Computed values

## Mg3Rh3In2 [Pmmm]
r2SCAN meta-GGA results
orbital-resolved DOS at EF for Rh 4d (eV⁻¹ per Rh atom): 0.37
orbital-resolved DOS at EF for In 5s (eV⁻¹ per In atom): 0.070
orbital-resolved DOS at EF for In 5p (eV⁻¹ per In atom): 0.28

## Y2MnRuSi2 [P-4m2]
r2SCAN meta-GGA results
orbital-resolved DOS at EF for Y 4d (eV⁻¹ per Y atom): 0.49
orbital-resolved DOS at EF for Mn 3d (eV⁻¹ per Mn atom): 0.22
orbital-resolved DOS at EF for Ru 4d (eV⁻¹ per Ru atom): 0.44
orbital-resolved DOS at EF for Si 3p (eV⁻¹ per Si atom): 0.18

## CrPd [Pnma]
r2SCAN meta-GGA results
orbital-resolved DOS at EF for Cr 3d (eV⁻¹ per Cr atom): 1.11
orbital-resolved DOS at EF for Pd 4d (eV⁻¹ per Pd atom): 0.56

## Ca2RhGa [P21/m]
r2SCAN meta-GGA results
orbital-resolved DOS at EF for Ca 3d (eV⁻¹ per Ca atom): 0.29
orbital-resolved DOS at EF for Rh 4d (eV⁻¹ per Rh atom): 0.41
orbital-resolved DOS at EF for Ga 4s (eV⁻¹ per Ga atom): 0.032
orbital-resolved DOS at EF for Ga 4p (eV⁻¹ per Ga atom): 0.66

## LaNiAuGa2 [P4/nmm]
r2SCAN meta-GGA results
orbital-resolved DOS at EF for La 5d (eV⁻¹ per La atom): 0.87
orbital-resolved DOS at EF for La 4f (eV⁻¹ per La atom): 0.077
orbital-resolved DOS at EF for Ni 3d (eV⁻¹ per Ni atom): 0.51
orbital-resolved DOS at EF for Au 5d (eV⁻¹ per Au atom): 0.13
orbital-resolved DOS at EF for Ga 4s (eV⁻¹ per Ga atom): 0.032
orbital-resolved DOS at EF for Ga 4p (eV⁻¹ per Ga atom): 0.59

## BaSrAgSn [F-43m]
r2SCAN meta-GGA results
orbital-resolved DOS at EF for Ba 5d (eV⁻¹ per Ba atom): 0.50
orbital-resolved DOS at EF for Sr 4d (eV⁻¹ per Sr atom): 0.51
orbital-resolved DOS at EF for Ag 4d (eV⁻¹ per Ag atom): 0.046
orbital-resolved DOS at EF for Sn 5s (eV⁻¹ per Sn atom): 0.017
orbital-resolved DOS at EF for Sn 5p (eV⁻¹ per Sn atom): 1.35

## ZrVFe [Imma]
r2SCAN meta-GGA results
orbital-resolved DOS at EF for Zr 4d (eV⁻¹ per Zr atom): 0.63
orbital-resolved DOS at EF for V 3d (eV⁻¹ per V atom): 0.71
orbital-resolved DOS at EF for Fe 3d (eV⁻¹ per Fe atom): 0.46

## La2Pd3Zn [Fmmm]
r2SCAN meta-GGA results
orbital-resolved DOS at EF for La 5d (eV⁻¹ per La atom): 1.03
orbital-resolved DOS at EF for La 4f (eV⁻¹ per La atom): 0.097
orbital-resolved DOS at EF for Pd 4d (eV⁻¹ per Pd atom): 0.18
orbital-resolved DOS at EF for Zn 3d (eV⁻¹ per Zn atom): 0.008

## Li6Eu2P5 [I4/mmm]
r2SCAN meta-GGA results
orbital-resolved DOS at EF for Eu 5d (eV⁻¹ per Eu atom): 0.12
orbital-resolved DOS at EF for Eu 4f (eV⁻¹ per Eu atom): 0.98
orbital-resolved DOS at EF for P 3p (eV⁻¹ per P atom): 0.25

## Ti3GaC2 MAX phase
r2SCAN meta-GGA results
orbital-resolved DOS at EF for Ti 3d (eV⁻¹ per Ti atom): 0.46
orbital-resolved DOS at EF for Ga 4s (eV⁻¹ per Ga atom): 0.025
orbital-resolved DOS at EF for Ga 4p (eV⁻¹ per Ga atom): 0.16
orbital-resolved DOS at EF for C 2p (eV⁻¹ per C atom): 0.034

## Ni5GeB [P4/mmm]
r2SCAN meta-GGA results
orbital-resolved DOS at EF for Ni 3d (eV⁻¹ per Ni atom): 0.85
orbital-resolved DOS at EF for Ge 4s (eV⁻¹ per Ge atom): 0.10
orbital-resolved DOS at EF for Ge 4p (eV⁻¹ per Ge atom): 0.15
orbital-resolved DOS at EF for B 2p (eV⁻¹ per B atom): 0.26

## Y2AuS [Cmcm]
r2SCAN meta-GGA results
orbital-resolved DOS at EF for Y 4d (eV⁻¹ per Y atom): 0.70
orbital-resolved DOS at EF for Au 5d (eV⁻¹ per Au atom): 0.065
orbital-resolved DOS at EF for S 3p (eV⁻¹ per S atom): 0.051

## CaIrSi2 [Cmcm]
r2SCAN meta-GGA results
orbital-resolved DOS at EF for Ca 3d (eV⁻¹ per Ca atom): 0.24
orbital-resolved DOS at EF for Ir 5d (eV⁻¹ per Ir atom): 0.32
orbital-resolved DOS at EF for Si 3p (eV⁻¹ per Si atom): 0.27

## MnFeSe4 [P2/m]
r2SCAN+rVV10 results
orbital-resolved DOS at EF for Mn 3d (eV⁻¹ per Mn atom): 0.21
orbital-resolved DOS at EF for Fe 3d (eV⁻¹ per Fe atom): 0.58
orbital-resolved DOS at EF for Se 4p (eV⁻¹ per Se atom): 0.25

## CuInSn2Se5 [Cmc21]
r2SCAN+rVV10 results
orbital-resolved DOS at EF for Cu 3d (eV⁻¹ per Cu atom): 0.57
orbital-resolved DOS at EF for In 5s (eV⁻¹ per In atom): 0.043
orbital-resolved DOS at EF for In 5p (eV⁻¹ per In atom): 0.074
orbital-resolved DOS at EF for Sn 5s (eV⁻¹ per Sn atom): 0.18
orbital-resolved DOS at EF for Sn 5p (eV⁻¹ per Sn atom): 0.11
orbital-resolved DOS at EF for Se 4p (eV⁻¹ per Se atom): 0.41

## Ca3Au4Sn4 [Immm]
r2SCAN meta-GGA results
orbital-resolved DOS at EF for Ca 3d (eV⁻¹ per Ca atom): 0.37
orbital-resolved DOS at EF for Au 5d (eV⁻¹ per Au atom): 0.070
orbital-resolved DOS at EF for Sn 5s (eV⁻¹ per Sn atom): 0.058
orbital-resolved DOS at EF for Sn 5p (eV⁻¹ per Sn atom): 0.40

## Mg3Sn4 [R-3m]
r2SCAN meta-GGA results
orbital-resolved DOS at EF for Sn 5s (eV⁻¹ per Sn atom): 0.082
orbital-resolved DOS at EF for Sn 5p (eV⁻¹ per Sn atom): 0.52

## Sc3Zr2In3 [Immm]
r2SCAN meta-GGA results
orbital-resolved DOS at EF for Sc 3d (eV⁻¹ per Sc atom): 0.66
orbital-resolved DOS at EF for Zr 4d (eV⁻¹ per Zr atom): 1.01
orbital-resolved DOS at EF for In 5s (eV⁻¹ per In atom): 0.018
orbital-resolved DOS at EF for In 5p (eV⁻¹ per In atom): 0.27

## Y4MgAl3 [P4/mmm]
r2SCAN meta-GGA results
orbital-resolved DOS at EF for Y 4d (eV⁻¹ per Y atom): 0.69
orbital-resolved DOS at EF for Al 3p (eV⁻¹ per Al atom): 0.17

## Mn2Rh5SiB2 [P4/mbm]
r2SCAN meta-GGA results
orbital-resolved DOS at EF for Mn 3d (eV⁻¹ per Mn atom): 0.071
orbital-resolved DOS at EF for Rh 4d (eV⁻¹ per Rh atom): 0.27
orbital-resolved DOS at EF for Si 3p (eV⁻¹ per Si atom): 0.069
orbital-resolved DOS at EF for B 2p (eV⁻¹ per B atom): 0.065

## Sr2GaGe [Amm2]
r2SCAN meta-GGA results
orbital-resolved DOS at EF for Sr 4d (eV⁻¹ per Sr atom): 0.31
orbital-resolved DOS at EF for Ga 4s (eV⁻¹ per Ga atom): 0.009
orbital-resolved DOS at EF for Ga 4p (eV⁻¹ per Ga atom): 0.49
orbital-resolved DOS at EF for Ge 4s (eV⁻¹ per Ge atom): 0.002
orbital-resolved DOS at EF for Ge 4p (eV⁻¹ per Ge atom): 0.17

## TaRu3 [I4/mmm]
r2SCAN meta-GGA results
orbital-resolved DOS at EF for Ta 5d (eV⁻¹ per Ta atom): 0.44
orbital-resolved DOS at EF for Ru 4d (eV⁻¹ per Ru atom): 1.02

## FeCu6Zn3 [P21/m]
r2SCAN meta-GGA results
orbital-resolved DOS at EF for Fe 3d (eV⁻¹ per Fe atom): 0.95
orbital-resolved DOS at EF for Cu 3d (eV⁻¹ per Cu atom): 0.085
orbital-resolved DOS at EF for Zn 3d (eV⁻¹ per Zn atom): 0.009

## La8In2Bi [C2/m]
r2SCAN meta-GGA results
orbital-resolved DOS at EF for La 5d (eV⁻¹ per La atom): 1.11
orbital-resolved DOS at EF for La 4f (eV⁻¹ per La atom): 0.13
orbital-resolved DOS at EF for In 5s (eV⁻¹ per In atom): 0.042
orbital-resolved DOS at EF for In 5p (eV⁻¹ per In atom): 0.39
orbital-resolved DOS at EF for Bi 6s (eV⁻¹ per Bi atom): 0.040
orbital-resolved DOS at EF for Bi 6p (eV⁻¹ per Bi atom): 0.20